First-principles data

La2PdPt3Ga2 in P3m1
functional: DFT (r2SCAN)
theoretical E_g^SOC: 0.00 eV

TaVNiPt in Pmmm
functional: DFT (r2SCAN)
theoretical E_g^SOC: 0.00 eV

ordered BaPd3Sn0.5Ge0.5 in C2/m
functional: DFT (r2SCAN)
theoretical E_g^SOC: 0.00 eV

In1.75Ga5.25Te10 in R32, random alloy
functional: hybrid DFT (HSE06)
theoretical E_g^SOC: 1.57 eV
theoretical minimum direct band gap: 1.66 eV
theoretical band-gap bowing: -0.01 eV